r2SCAN+rVV10 predicts that Al2MgSiN4 (space group Pmn21) has a formation enthalpy of -1.55 eV/atom.